r²SCAN with HSE06 band edges predicts that an oxygen vacancy in monoclinic CuSrSbOSe₂ [P2₁/m] (growth conditions most conducive to defect formation) (remark: further charges may be stable) has a defect formation energy ΔH_D,q (q = 0, E_F = E_V) of 1.48 eV. r²SCAN with HSE06 band edges gives a sulfur-on-zinc antisite in tetragonal ordered Cd₀.₅Zn₀.₅S [P-4m2] (growth conditions most conducive to defect formation) a defect formation energy ΔH_D,q (q = +3, E_F = E_V) of 1.71 eV, a defect formation energy ΔH_D,q (q = +2, E_F = E_V) of 1.27 eV, a defect formation energy ΔH_D,q (q = +1, E_F = E_V) of 1.36 eV, a defect formation energy ΔH_D,q (q = 0, E_F = E_V) of 2.05 eV, a defect formation energy ΔH_D,q (q = -1, E_F = E_V) of 3.82 eV and a defect formation energy ΔH_D,q (q = -2, E_F = E_V) of 5.65 eV. r²SCAN with HSE06 band edges predicts that a substitutional cobalt impurity at the zirconium site in rhombohedral ZrY₂CaO₆ [R3] (growth conditions most conducive to defect formation) (remark: further charges may be stable) has a defect formation energy ΔH_D,q (q = -3, E_F = E_V) of 12.75 eV. r²SCAN with HSE06 band edges predicts that a selenium-on-gallium antisite in tetragonal Ga₂SiSe [I-42d] (growth conditions most conducive to defect formation) has a defect formation energy ΔH_D,q (q = +3, E_F = E_V) of 3.46 eV, a defect formation energy ΔH_D,q (q = +2, E_F = E_V) of 2.87 eV, a defect formation energy ΔH_D,q (q = +1, E_F = E_V) of 2.51 eV, a defect formation energy ΔH_D,q (q = 0, E_F = E_V) of 2.66 eV and a defect formation energy ΔH_D,q (q = -1, E_F = E_V) of 3.18 eV. r²SCAN with HSE06 band edges predicts that hydrogen in an interstitial position in monoclinic KLiYF₅ (KLYF) [P2₁/c] (growth conditions most conducive to defect formation) has a defect formation energy ΔH_D,q (q = +1, E_F = E_V) of -3.50 eV, a defect formation energy ΔH_D,q (q = 0, E_F = E_V) of 3.37 eV and a defect formation energy ΔH_D,q (q = -1, E_F = E_V) of 8.85 eV. r²SCAN with HSE06 band edges gives interstitial S in MgHgS2 [P3m1] (in the growth that favours it most) (remark: further charges may be stable) a defect formation energy ΔH_D,q (q = +2, E_F = E_V) of 0.31 eV, a defect formation energy ΔH_D,q (q = +1, E_F = E_V) of 0.82 eV, a defect formation energy ΔH_D,q (q = 0, E_F = E_V) of 1.30 eV, a defect formation energy ΔH_D,q (q = -1, E_F = E_V) of 3.73 eV and a defect formation energy ΔH_D,q (q = -2, E_F = E_V) of 5.42 eV. r²SCAN with HSE06 band edges gives a bismuth-on-neodymium antisite in tetragonal Bi₂NdO₄I [P4/mmm] (growth conditions most conducive to defect formation) (remark: further charges may be stable) a defect formation energy ΔH_D,q (q = +2, E_F = E_V) of -0.35 eV, a defect formation energy ΔH_D,q (q = +1, E_F = E_V) of -0.13 eV and a defect formation energy ΔH_D,q (q = 0, E_F = E_V) of 0.11 eV. r²SCAN+rVV10 with HSE06 band edges predicts that a hydrogen vacancy in monoclinic C₁₀H₁₀Na₂O₈S₂ [P2₁/c] (position 4e, fractional coordinates 0.32, 0.24, 0.87, with the crystal's decomposition phases as atomic reservoirs) has a defect formation energy ΔH_D,q (q = +1, E_F = E_V) of 2.42 eV, a defect formation energy ΔH_D,q (q = 0, E_F = E_V) of 2.19 eV and a defect formation energy ΔH_D,q (q = -1, E_F = E_V) of 5.53 eV. r²SCAN+rVV10 with HSE06 band edges gives a selenium-on-sulfur antisite in trigonal WSeS (tungsten sulfoselenide) [P-3m1] (growth conditions most conducive to defect formation) a defect formation energy ΔH_D,q (q = 0, E_F = E_V) of -0.04 eV. r²SCAN with HSE06 band edges gives a substitutional zirconium impurity at the neodymium site in tetragonal Nd₄Na₅Si₄O₁₆F [I-4] (growth conditions most conducive to defect formation) (remark: further charges may be stable) a defect formation energy ΔH_D,q (q = +1, E_F = E_V) of -3.51 eV, a defect formation energy ΔH_D,q (q = 0, E_F = E_V) of 1.79 eV and a defect formation energy ΔH_D,q (q = -1, E_F = E_V) of 8.79 eV. r²SCAN with HSE06 band edges gives interstitial strontium in tetragonal ordered Sr₀.₈Ca₀.₂O [I4/m] (growth conditions most conducive to defect formation) (remark: further charges may be stable) a defect formation energy ΔH_D,q (q = 0, E_F = E_V) of 8.03 eV. r²SCAN with HSE06 band edges predicts that a titanium-on-aluminum antisite in rhombohedral TiAl₂MgO₆ [R3] (3a (0, 0, 0.21), allowed μ_i giving the lowest defect ΔH_f) has a defect formation energy ΔH_D,q (q = +1, E_F = E_V) of -3.63 eV and a defect formation energy ΔH_D,q (q = -1, E_F = E_V) of 5.00 eV.